DFT results

PbScO2F in P4/mmm was studied in DFT (r2SCAN), where its net magnetic moment μ equals 0.0 μB/atom.

Within DFT (r2SCAN), orthorhombic K₂PdH₃ in Immm, no. 71 is found to have a net magnetic moment μ of 0.0 μB/atom.

NaBiMo2O8 in I-4 was studied in r2SCANh, where its net magnetic moment μ equals 0.0 μB/atom.

Within DFT (r2SCAN), rhombohedral Fe₂HfN₃ in R3m, no. 160 is found to have a net magnetic moment μ of 0.0 μB/atom.

BaSi3P2Se4 in C2/c was studied in r2SCAN+rVV10, where its net magnetic moment μ equals 0.0 μB/atom.

orthorhombic FeO(OH) in Fdd2, no. 43 was studied in r2SCAN+U, where its net magnetic moment μ equals 0.0 μB/atom.

Within DFT (r2SCAN), MnAl2Te4 in I-4 is found to have a net magnetic moment μ of 0.0 μB/atom.

Within DFT (r2SCAN), cubic Sc₃VH₈ in Pm3̄m, no. 221 is found to have a net magnetic moment μ of 0.0 μB/atom.

monoclinic Na₄MnOF₄ in Cm, no. 8 was studied in r2SCAN+U, where its net magnetic moment μ equals 0.0 μB/atom.

orthorhombic Sr₃O₂(O₂) in Imm2, no. 44 was studied in DFT (r2SCAN), where its net magnetic moment μ equals 0.0 μB/atom.

Sn2SeS in Pmn21 was studied in r2SCAN+rVV10, where its net magnetic moment μ equals 0.0 μB/atom.

Within r2SCAN+rVV10, tetragonal PdUO₄ in I4/mmm, no. 139 is found to have a net magnetic moment μ of 0.0 μB/atom.

Within DFT (r2SCAN), V2MoSi6 in C222 is found to have a net magnetic moment μ of 0.0 μB/atom.

Within DFT (r2SCAN), rhombohedral Th₂Zn₁₇ in R3̄m, no. 166 is found to have a net magnetic moment μ of 0.0 μB/atom.

tetragonal LaAgSi in I4₁md, no. 109 was studied in DFT (r2SCAN), where its net magnetic moment μ equals 0.0 μB/atom.

orthorhombic Ca₃PdO₄ in Immm, no. 71 was studied in r2SCAN+rVV10, where its net magnetic moment μ equals 0.0 μB/atom.

Within DFT (r2SCAN), monoclinic Ba₂Pd₂Sn in C2/c, no. 15 is found to have a net magnetic moment μ of 0.0 μB/atom.

tetragonal Li₂YInO₄ in I4̄m2, no. 119 was studied in DFT (r2SCAN), where its net magnetic moment μ equals 0.0 μB/atom.

Within DFT (r2SCAN), rhombohedral Cu₃Ga₄AsSe₆ in R3, no. 146 is found to have a net magnetic moment μ of 0.0 μB/atom.

monoclinic La₃RuI₃ in P2₁/m, no. 11 was studied in r2SCAN+rVV10, where its net magnetic moment μ equals 0.0 μB/atom.

Within r2SCAN+rVV10, monoclinic ordered FeI₀.₅Br₁.₅ in Pm, no. 6 is found to have a net magnetic moment μ of 0.0 μB/atom.

orthorhombic HfTaB₄ in Immm, no. 71 was studied in DFT (r2SCAN), where its net magnetic moment μ equals 0.0 μB/atom.

rhombohedral Yb₂LuNbO₆ in R3, no. 146 was studied in DFT (r2SCAN), where its net magnetic moment μ equals 0.0 μB/atom.

ThTe2Cl2 in P-1 was studied in r2SCAN+D4, where its net magnetic moment μ equals 0.0 μB/atom.